First-principles data

- La6AlSi2 (Immm): r2SCAN cell volume V (36 atoms) 1107 Å³
- cubic Sn7Ge (P-43m): PBEsol cell volume (8 atoms) 266.2 Å³, volume per atom 33.27 Å³
- rhombohedral Zn2FeInTi2(PO4)6 (R3): r2SCAN+U cell volume (hexagonal axes) 1325 Å³, number of formula units Z 3
- monoclinic Pt5AgCu3Al3 (P2/m): EAM (force field) (remark: doubtful: it relaxed to a cell whose proportions differ from the given one's by over 8%) volume of the conventional unit cell (12 atoms) 170.0 Å³